Formula & Space group & Theory & Result \\
\hline
thallium zinc chloride (TlZn$_2$Cl$_5$) & Fd-3m, No. 227 & r2SCAN+rVV10 & unit cell volume (Z = 16) 3491 Å³ \\
Ti$_3$NbCN$_3$ & Amm2, No. 38 & PET-OMat-S (machine-learned potential) & unit cell volume 162.2 Å³; number of formula units Z 2; volume per atom 10.13 Å³ \\
silver bismuth selenide (Ag$_3$BiSe$_4$) & P-43m, No. 215 & PET-MAD-S 1.6 (machine-learned potential) & unit cell volume 228.0 Å³; number of atoms in the cell 8 \\
Ag$_2$Al$_2$SeS$_3$ & C2, No. 5 & r2SCAN+rVV10 & unit cell volume 347.7 Å³; number of formula units Z 2 \\
tin cadmium telluride (SnCdTe$_2$) & P-4m2, No. 115 & PBEsol & unit cell volume (8 atoms) 310.1 Å³ \\
Li$_3$LaBi$_2$ intermetallic & P-3m1, No. 164 & r2SCAN & unit cell volume (Z = 1) 147.5 Å³ \\
sodium thulium iodide (Na$_3$TmI$_6$) & C2, No. 5 & r2SCAN+rVV10 & unit cell volume 739.6 Å³; number of atoms in the cell 20 \\
hafnium molybdenum nitride (HfMoN$_2$) & P-6m2, No. 187 & PET-MAD-S 1.6 (machine-learned potential) & unit cell volume 43.41 Å³; number of atoms in the cell 4 \\
AuIn$_3$As$_2$Te$_2$ & P-4m2, No. 115 & OFR2 & unit cell volume (8 atoms) 242.8 Å³ \\
InPS$_3$ & Cmc2$_1$, No. 36 & rVV10 & unit cell volume 434.6 Å³; number of atoms in the cell 20; volume per atom 21.73 Å³ \\
AgAsF$_6$ & Fm-3m, No. 225 & r2SCAN & unit cell volume (Z = 4) 580.2 Å³ \\
GaAl$_2$B$_3$As$_6$ & P3m1, No. 156 & LDA & unit cell volume 210.8 Å³; number of formula units Z 1 \\